LiCeCuS3 (space group P21/m) | r2SCAN | energy spacing of the two uppermost valence bands: 0.00 eV